Simulation summary

RuCl2F2 [No. 55] by r2SCAN+rVV10 => conventional cell volume 174.0 Å³, number of formula units Z 2
Ni5Pd [No. 155] by SevenNet-l3i5 (machine-learned potential) => cell volume V (hexagonal axes) 210.2 Å³, number of formula units Z 3, volume per atom 11.68 Å³